Computed values

At the r²SCAN level, CsRbLiRhBr6 (P3m1) shows a cell volume V (Z = 1) of 311.5 Å³.
According to HSE06, triclinic CaGe2O5 has a conventional cell volume (Z = 2) of 182.9 Å³ and a volume per atom of 11.43 Å³.
At the PET-MAD-S 1.6 (machine-learned potential) level, Ba1 Ge2 In1 Pt1 (No. 107) shows a volume of the conventional unit cell (Z = 2) of 234.4 Å³.
At the GGA-PBEsol level, Co1 Ru3 (No. 44) shows a unit cell volume of 100.7 Å³, a number of formula units Z of 2 and a volume per atom of 12.59 Å³.
At the GGA-PBE level, N5 Sc4 Y1 (No. 12) shows a volume of the conventional unit cell (20 atoms) of 243.2 Å³.
According to GGA-PBE, Cs3 Ho1 Te3 (No. 12) has a cell volume of 1536 Å³ and a number of formula units Z of 4.
At the GFN1-xTB (tight binding) level, S3 W1 (No. 191) shows a volume of the conventional unit cell (Z = 3) of 331.6 Å³ and a volume per atom of 27.64 Å³.
According to r²SCAN, Cu1 Pd1 Rb1 Se5 (No. 11) has a unit cell volume of 414.9 Å³ and a number of formula units Z of 2.